erbium cobalt telluride Er₅Co₂Te₂ (space group Cmcm) by r2SCAN → convex hull distance ΔE_hull 0.0 meV/atom, density of states at the Fermi level 0.49 per eV per atom, bare linear specific-heat coefficient γ_b 10.35 mJ/(mol K²), density ρ 9.28 g/cm^3, net magnetisation without the 4f contribution 0.07 μB per formula unit
strontium scandium hafnium arsenide Sr₃ScHf₂As₆ (space group C2/m) by r²SCAN+rVV10 → convex hull distance ΔE_hull 27 meV/atom, cohesive energy 4.83 eV/atom, density of states at the Fermi level 0.22 per eV per atom, bare linear specific-heat coefficient γ_b 6.4 mJ/(mol K²), density ρ 6.27 g/cm^3, ΔH_f (incl. SOC) -1.351 eV/atom
BaLaSn₃ intermetallic (space group Cmcm) by r2SCAN → convex hull distance ΔE_hull 57 meV/atom, cohesive energy 3.89 eV/atom, density of states at the Fermi level 0.46 per eV per atom, bare linear specific-heat coefficient γ_b 5.45 mJ/(mol K²), density ρ 6.04 g/cm^3, ΔH_f (incl. SOC) -0.743 eV/atom
Ca₄Ni₃Cu intermetallic (space group Pmm2) by r2SCAN → convex hull distance ΔE_hull 41 meV/atom, cohesive energy 3.34 eV/atom, density of states at the Fermi level 0.55 per eV per atom, bare linear specific-heat coefficient γ_b 10.48 mJ/(mol K²), density ρ 3.74 g/cm^3
strontium rhodium zinc silicide SrRhZnSi₂ (space group I4̄m2) by r2SCAN → convex hull distance ΔE_hull 97 meV/atom, cohesive energy 4.18 eV/atom, density of states at the Fermi level 0.52 per eV per atom, bare linear specific-heat coefficient γ_b 6.10 mJ/(mol K²), density ρ 5.74 g/cm^3
Sr₃In₄Al₂ intermetallic (space group Cm) by r2SCAN → convex hull distance ΔE_hull 20 meV/atom, cohesive energy 2.96 eV/atom, density of states at the Fermi level 0.26 per eV per atom, bare linear specific-heat coefficient γ_b 5.49 mJ/(mol K²), density ρ 5.07 g/cm^3
calcium lanthanum silicide CaLaSi₃ (space group Cmcm) by r2SCAN → convex hull distance ΔE_hull 13 meV/atom, cohesive energy 4.66 eV/atom, density of states at the Fermi level 0.43 per eV per atom, bare linear specific-heat coefficient γ_b 5.10 mJ/(mol K²), density ρ 3.90 g/cm^3
Mn₃O₂F₆ (space group P1̄) by r²SCAN+U → convex hull distance ΔE_hull 64 meV/atom, density of states at the Fermi level 0.02 per eV per atom, bare linear specific-heat coefficient γ_b 0.6 mJ/(mol K²), density ρ 4.13 g/cm^3